Formula  Space group  Theory  Result
MgPb$_3$Se$_2$Te$_2$  #65  MACE-MPA-0 (machine-learned potential)  cell volume V (Z = 2) 491.8 Å³; volume per atom 30.74 Å³
Nb4Ge3Sn  Pm  HSEsol+SOC  cell volume V (8 atoms) 149.7 Å³; volume per atom 18.71 Å³
Na2MgZrSe4  P2/m  GGA-PBEsol  cell volume V (8 atoms) 181.0 Å³; volume per atom 22.63 Å³
BaCaZnAg  #38  r²SCAN  cell volume V (Z = 2) 253.1 Å³; volume per atom 31.64 Å³
Ti$_2$V$_2$O$_9$  #15  r2SCAN+U  cell volume V 539.2 Å³; number of atoms in the cell 52
Ru$_3$Pt$_2$Ni  #12  HSE  cell volume V 161.4 Å³; number of formula units Z 2; volume per atom 13.45 Å³
LaVN$_2$  #123  GGA-PBEsol  cell volume V (Z = 1) 52.93 Å³; volume per atom 13.23 Å³
Y$_2$Se$_3$  #167  PET-OMat-S (machine-learned potential)  cell volume V (hexagonal axes) 873.7 Å³; number of atoms in the cell 30
Se$_2$S$_3$Cl$_2$  #5  r2SCAN+D4  cell volume V (Z = 2) 384.2 Å³
HfSi$_2$  #191  GGA-PBEsol  cell volume V 48.03 Å³; number of formula units Z 1
rock-salt KBr  #225  GGA-PBEsol  cell volume V 281.8 Å³; number of atoms in the cell 8; volume per atom 35.23 Å³
Pb$_3$CdTe$_4$  #215  r²SCAN  cell volume V (Z = 1) 358.6 Å³
CuMn$_2$F$_6$  #13  r2SCAN+U  cell volume V (18 atoms) 234.5 Å³
orthorhombic MgGeN2  Pna21  GGA-PBE  cell volume V 193.5 Å³; number of formula units Z 4
Cu$_2$NiSn  #59  r²SCAN  cell volume V 107.2 Å³; number of formula units Z 2
Al$_7$P$_6$As  #160  r²SCAN  cell volume V (hexagonal axes) 876.7 Å³; number of formula units Z 3
rock-salt InAs  Fm-3m  GFN1-xTB (tight binding)  cell volume V (8 atoms) 155.9 Å³
Ir$_2$PdSi  #140  GGA-PBE  cell volume V 227.0 Å³; number of formula units Z 4
Ga4CO4  Cmc21  SevenNet-l3i5 (machine-learned potential)  cell volume V (36 atoms) 509.9 Å³
W$_2$ZrS$_5$Te  #156  rVV10  cell volume V (9 atoms) 189.5 Å³; volume per atom 21.06 Å³
LaYO$_2$(O$_2$)  #11  r2SCAN0  cell volume V (12 atoms) 194.5 Å³
CdHgZn$_2$S$_3$Se  #8  r²SCAN  cell volume V 372.8 Å³; number of formula units Z 2
Zr$_3$C$_2$Bi$_2$  #166  r²SCAN  cell volume V (hexagonal axes, 21 atoms) 425.5 Å³
Ti$_2$IrPtSi$_4$  #6  SCAN  cell volume V (8 atoms) 111.9 Å³